Calculated properties

BaIn<sub>2</sub>CrF<sub>8</sub> in P-1, #2 / r2SCAN+U / μ_0M_s 0.24 T
Sr<sub>2</sub>Au<sub>4</sub>In<sub>2</sub>Ga in I4/mmm, #139 / r2SCAN meta-GGA / mean atomic volume 24.2 A^3/atom
orthorhombic Ni<sub>2</sub>Si(100) on D8m W<sub>5</sub>Si<sub>3</sub>(110) / r2SCAN+rVV10 / ideal work of separation (W<sub>sep</sub>) 4.71 J m⁻² / closest atomic contact across the interface 2.16 Å / junction contact potential -0.0131 eV
FeZr<sub>6</sub>Br<sub>14</sub> in Cmce, #64 / r2SCAN+rVV10 / K/μ 1.54 / longitudinal sound velocity v<sub>L</sub> 3.10 km/s / transverse acoustic velocity 1.83 km/s / Debye sound velocity v<sub>D</sub> 2.03 km/s / Debye temperature (Θ<sub>D</sub>) 196 K / κ<sub>min</sub> 0.40 W m-1 K-1
(010)-oriented Bi<sub>3</sub>InMo<sub>2</sub>O<sub>12</sub> surface in C2/c, #15, terminated by 4 O over 2 Mo, Bi, 4 O (out of 6 O), 2 O (out of 6 O), 2 Bi, In and 2 O / r2SCAN meta-GGA / E<sub>SS</sub> − E<sub>V</sub> (filled surface states) 0.38 eV / scalar surface stress ½ Tr f (positive if tensile) 0.0 N/m
Sn<sub>2</sub>O(CN<sub>2</sub>) in Pccn, #56 / r2SCAN meta-GGA / largest phonon frequency in the Brillouin zone 2170 cm-1 / maximum ω<sub>LO</sub>(Γ) 2170 cm-1 / average phonon frequency 428 cm-1 / Debye temperature θ<sub>D</sub> from the average phonon frequency 821 K / max. phononic bandgap width 678 cm-1 / vibrational energy at 0 K 79.6 meV/atom
CsLiNp₂Se₄ in #63 / r2SCAN+rVV10 / shortest Li–Se bond length 2.50 Å / shortest Np–Se bond length 2.92 Å / shortest Cs–Se bond length 3.52 Å
Sc2NiSn2 in C2/m / r2SCAN meta-GGA / R at λ = 450 nm 46 % / R at λ = 550 nm 45 % / R at λ = 633 nm 48 % / R at λ = 650 nm 49 %
Li<sub>2</sub>GeMoN<sub>4</sub> in I-4, #82 / GGA-PBEsol / softest optical mode frequency at q = 0 (negative if unstable) 232.8 cm-1
WMo<sub>3</sub> in Cmcm, #63 / r2SCAN meta-GGA / CIELAB lightness L* 81 / colour parameter a* 1 / b* coordinate in CIELAB colour space -1 / CIELAB chroma C* 1
(10-10)-oriented CdS surface in P6<sub>3</sub>mc, #186, terminated by half a plane of Cd<sub>2</sub>S<sub>2</sub> over CdS, from the bulk band edges / HSE06 hybrid DFT / E<sub>vac</sub> − E<sub>VBM</sub> 6.83 eV [measured: CdS (phase not stated): surface ionisation energy = 7.26 eV (photothreshold)]
Mg2HfPt3 in P-3m1, neutral Pt-on-Hf antisite, 36-atom cell / HSE06 hybrid DFT / electronic DOS in a window of about ±0.4 eV centered on the Fermi energy 0.364 states/eV per atom
(110)-oriented Ca<sub>2</sub>LaY surface in P4mm, #99, 5.3-Å-thick slab / r2SCAN+SOC (remark: doubtful) / electronic DOS in a window of about ±0.2 eV centered on the Fermi energy 1.550 states/eV per atom
Ca<sub>4</sub>MgNb<sub>3</sub>N<sub>8</sub> in R-3m, #166 / r2SCAN meta-GGA / ε<sub>2</sub>^inter(0.5 eV) 4.3 / ε<sub>2</sub>^inter(0.75 eV) 0.98 / ε<sub>2</sub>^inter(1 eV) 0.76 / ε<sub>2</sub>^inter(1.25 eV) 1.2 / ε<sub>2</sub>^inter(1.5 eV) 0.74 / ε<sub>2</sub>^inter(2 eV) 2.8
NbNi<sub>4</sub>P<sub>16</sub> in C2/c, #15 / r2SCAN meta-GGA / worst-axis resistivity scaling figure of merit ρ<sub>0</sub> × λ 70.7 ×10⁻¹⁶ Ω m²
double perovskite Ba<sub>2</sub>InTaO<sub>6</sub> / an optimally tuned hybrid (PBE-based) / tuned short-range Hartree–Fock exchange fraction 23.7 % / spread of the Wannier function used for tuning 1.45 Å²
Ag2Cu3O6 in P-1 / r2SCAN meta-GGA / theoretical density 6.30 g cm⁻³ / energy relative to competing phases 42 meV/atom / energy of cohesion 3.61 eV atom⁻¹ / D(E<sub>F</sub>) 0.48 per eV per atom
Ti<sub>2</sub>AgC in P6<sub>3</sub>/mmc, #194 / r2SCAN meta-GGA / Ti local moment 0.11 μB / Ag local moment 0.04 μB
CuZnP in R3m, #160 / r2SCAN meta-GGA / magnitude of the Zn quadrupole coupling constant 10.2 MHz / highest pure quadrupole resonance frequency of zinc 3.06 MHz / principal EFG component V<sub>zz</sub> at the P site 0.24 ×10²¹ V/m² / phosphorus electric field gradient (EFG) asymmetry parameter 0.03
PbCdI₄ in C2/m, No. 12 / r2SCAN+rVV10 shifted to the HSE06 gap / refractive index extrapolated to infinite wavelength 2.36 / high-frequency dielectric constant 5.58 / n(589 nm) 2.52 / long-wavelength birefringence 0.087 / birefringence Δn at 589 nm 0.111 / Abbe number 11
(010)-oriented Ni<sub>7</sub>PdSi<sub>8</sub> surface in P-1, #2, terminated by Si over Ni and Ni / r2SCAN meta-GGA / WF 4.89 eV
SrNi3Ge2 in P63/mmc / r2SCAN meta-GGA / calculated energy gap 0.00 eV
SrCaZr<sub>8</sub>(PO<sub>4</sub>)<sub>12</sub> in P-1, #2 / r2SCAN meta-GGA / magnitude of the Ca quadrupole coupling constant 4.53 MHz / highest pure quadrupole resonance frequency of calcium 0.970 MHz
Cu2CdSnS2Se2 in C2 / PET-OMAD-S (machine-learned potential) (remark: without LO-TO splitting) / highest-frequency Γ mode without LO–TO splitting 316 cm-1
YInO<sub>3</sub> in R-3c, #167, conduction electrons / HSE06+SOC / Seebeck coefficient (1e+18 cm⁻³ doping, 300 K) -382 μV K⁻¹ / Seebeck coefficient (1e+19 cm⁻³ doping, 300 K) -193 μV K⁻¹ / Seebeck coefficient (1e+20 cm⁻³ doping, 300 K) -58 μV K⁻¹
Ti<sub>2</sub>InN MAX phase / r2SCAN meta-GGA / bulk modulus B 151 GPa
rocksalt KBr, Na<sub>K</sub> defect, site fraction 1/16 / r2SCAN meta-GGA / substitutional energy 0.52 eV
cubic SrZrO<sub>3</sub>(100) grown on cubic HfPdSn(100) / r2SCAN+rVV10 with HSE06 band edges / valence band lineup (SrZrO<sub>3</sub> measured from HfPdSn) -3.27 eV / conduction band lineup (SrZrO<sub>3</sub> measured from HfPdSn) 1.00 eV
Cs2Pb2SeS2 in C2/m / r2SCAN+rVV10 shifted to the HSE06 gap / direct absorption onset at α = 10 μm⁻¹ 2.36 eV / direct contribution to the absorption coefficient at 589 nm 4.0 per μm
MgIrO4 in Pnc2, at 600 K / r2SCAN meta-GGA / κ-weighted median phonon group velocity for transport along the most conductive direction 2.6 km/s / median relaxation time of heat-carrying phonons along the highest-κ direction 6.7 ps
BaGa<sub>2</sub>Ge<sub>2</sub>O<sub>8</sub> in P2<sub>1</sub>/c, #14, O<sub>i</sub> defect / r2SCAN with HSE06 band edges / ε(2+/+) − E<sub>v</sub> 0.61 eV / E<sub>c</sub> − ε(2+/+) 4.71 eV / ε(+/0) − E<sub>v</sub> 1.25 eV / E<sub>c</sub> − ε(+/0) 4.07 eV / ε(0/−) − E<sub>v</sub> 2.94 eV / E<sub>c</sub> − ε(0/−) 2.38 eV
HgBeTe₂ in I4̄2d, No. 122 / HSE06+SOC / intrinsic Seebeck coefficient along the a axis at 900 K -343 μV K⁻¹ / intrinsic S<sub>cc</sub>(900 K) 556 μV K⁻¹